DFT results

PET-OMat-S (machine-learned potential) predicts that Hf₂WSi₂ (P4/mbm, tetragonal) has a volume of the unit cell of 167.0 Å³ and a number of formula units Z of 2.
LDA gives CuBi (P3, trigonal) a volume of the unit cell (Z = 40) of 1769 Å³.
AM05 predicts that BaSb₂O₆ (barium metaantimonate) (P3̄1m, trigonal) has a volume of the unit cell of 146.5 Å³ and a number of formula units Z of 1.
PBEsol gives HfTa₂NbC₃ (R3m, rhombohedral) a volume of the unit cell (hexagonal axes) of 262.9 Å³, a number of formula units Z of 3 and a volume per atom of 12.52 Å³.
r2SCAN predicts that ThFeNi₄ (Cmmm, orthorhombic) has a volume of the unit cell of 169.9 Å³ and a number of atoms in the cell of 12.
PBEsol predicts that ordered Cd₀.₅Zn₀.₅S (R3m, rhombohedral) has a volume of the unit cell (hexagonal axes, 24 atoms) of 524.6 Å³.
HSE06 gives Ra₂SO (Imm2, orthorhombic) a volume of the unit cell (Z = 4) of 477.3 Å³.
PBEsol gives Li₂InGa₄ (C2/m, monoclinic) a volume of the unit cell of 250.6 Å³, a number of atoms in the cell of 14 and a volume per atom of 17.90 Å³.
PBEsol predicts that Ir3Ge7-type trimolybdenum heptaantimonide has a volume of the unit cell of 868.3 Å³ and a number of atoms in the cell of 40.
PBEsol predicts that PdB (Cmcm, orthorhombic) has a volume of the unit cell (Z = 4) of 81.14 Å³ and a volume per atom of 10.14 Å³.
HSE06 predicts that Sr₂AuCu (Fm3̄m, cubic) has a volume of the unit cell of 454.5 Å³ and a number of atoms in the cell of 16.
r2SCAN predicts that Ni₄PtGa₃ (Pmma, orthorhombic) has a volume of the unit cell (Z = 2) of 196.2 Å³ and a volume per atom of 12.26 Å³.
PET-OMat-S (machine-learned potential) predicts that ZrO2 (I4/m) has a volume of the unit cell (24 atoms) of 357.0 Å³ and a volume per atom of 14.87 Å³.
SevenNet-0 (machine-learned potential) gives CoRuGeSi (Pmn2₁, orthorhombic) a volume of the unit cell of 107.8 Å³, a number of formula units Z of 2 and a volume per atom of 13.48 Å³.
PBEsol predicts that BaLa₅AlSnO₂ (P4/mmm, tetragonal) has a volume of the unit cell of 255.7 Å³ and a number of formula units Z of 1.
r2SCAN gives TlFe₂Te₂ (Cmmm, orthorhombic) a volume of the unit cell of 514.6 Å³ and a number of formula units Z of 4.